Simulation summary

Q: What does r2SCAN meta-GGA give for Cu2Ga2SeS3 (space group C2, monoclinic)?
A: The constant-volume heat capacity (Cv, 50 K) is 52.8 J/(mol K), the constant-volume heat capacity (Cv, 100 K) is 109.6 J/(mol K), the constant-volume heat capacity (Cv, 200 K) is 164.0 J/(mol K), the constant-volume heat capacity (Cv, 298 K) is 181.6 J/(mol K), the constant-volume heat capacity (Cv, 600 K) is 194.4 J/(mol K) and the constant-volume heat capacity (Cv, 1000 K) is 197.6 J/(mol K).

Q: What does r2SCAN meta-GGA give for the Cr-Ni-Rh compound Cr4Ni5Rh4 (space group I4/m, tetragonal)?
A: The energy above the convex hull is 72 meV/atom, the cohesive energy per atom is 4.56 eV/atom, the DOS at the Fermi level is 1.04 per eV per atom, the band-structure Sommerfeld coefficient γ_band is 31.9 mJ/(mol K²) and the volumetric mass density is 9.44 g/cm³.